First-principles data

Formula, Space group, Functional, Remark, Result
inverse spinel nickel gallate, "P4₁22, #91", r2SCAN+U, -, conventional cell volume (28 atoms) 282.5 Å³
LiLa12Sn2VO24, R3, r²SCAN, -, "volume of the unit cell (hexagonal axes, Z = 3) 2042 Å³; volume per atom 17.02 Å³"
KCdCl2Br, P4/mmm, PBEsol, -, conventional cell volume (Z = 1) 144.4 Å³
LaAgSeTe, "R3̄m, #166", r2SCAN+rVV10, -, "volume of the unit cell (hexagonal axes, Z = 6) 700.6 Å³"
In₃GaSb₄, "Amm2, #38", PBEsol, -, unit cell volume 560.0 Å³; number of atoms in the cell 16; volume per atom 35.00 Å³
CaZnS2, Pmmn, MACE-MPA-0 (machine-learned potential), -, unit-cell volume (8 atoms) 159.8 Å³
Cs₂TeS₂, "Imm2, #44", r²SCAN, -, unit cell volume 369.8 Å³; number of atoms in the cell 10
GeSSe, "P3m1, #156", LDA, -, conventional cell volume (Z = 1) 60.16 Å³
NbCo6Ge4Si2, P-6m2, vdW-DF-cx, -, unit cell volume 161.7 Å³; number of formula units Z 1; volume per atom 12.44 Å³
Ti₂VO₄, "Imma, #74", r2SCAN+U, -, cell volume 308.3 Å³; number of atoms in the cell 28; volume per atom 11.01 Å³
Na2HgCl2Br2, C2, PET-OMAD-S+D3(BJ) (machine-learned potential), -, volume of the unit cell (Z = 2) 359.1 Å³; volume per atom 25.65 Å³
MnFe₂AlC, "C2/m, #12", r²SCAN, -, cell volume 115.3 Å³; number of formula units Z 2
LiSr₂ReO₆, "R3̄, #148", r²SCAN, -, "unit cell volume (hexagonal axes, 30 atoms) 365.4 Å³"
GdTi2O5, Pbam, r2SCAN+U, -, volume of the unit cell (32 atoms) 383.0 Å³; volume per atom 11.97 Å³
BaPd₄Bi₂, "I4/mcm, #140", r²SCAN, -, conventional cell volume 627.8 Å³; number of formula units Z 4
tin ditelluride, "P6₃/mmc, #194", vdW-DF3-opt2, -, unit cell volume (Z = 2) 188.0 Å³
In₂AlN₃, "I4̄m2, #119", PET-OMAD-S (machine-learned potential), -, unit cell volume 163.8 Å³; number of atoms in the cell 12
cesium thiocyanate, "Pnma, #62", revPBE, it relaxed far from the starting structure, unit cell volume 589.6 Å³; number of atoms in the cell 16
Nb₈Ni, "I4/mmm, #139", GFN1-xTB (tight binding), -, conventional cell volume 335.9 Å³; number of atoms in the cell 18; volume per atom 18.66 Å³
Fe7Pt2Co5, P4/mmm, PBEsol, -, unit-cell volume 164.8 Å³; number of atoms in the cell 14
Zr₂TaB₆, "R3̄m, #166", PET-OMAD-S (machine-learned potential), -, "unit cell volume (hexagonal axes, 27 atoms) 260.8 Å³"
Na2Ca2Ta3O10, I4/mmm, r²SCAN, -, volume of the conventional unit cell 443.0 Å³; number of formula units Z 2
ScZn₂, "P6/mmm, #191", PET-OMAD-S (machine-learned potential), -, volume of the unit cell 49.98 Å³; number of atoms in the cell 3
Sn4Se5S3, Cm, PBEsol, -, cell volume V 605.0 Å³; number of atoms in the cell 24; volume per atom 25.21 Å³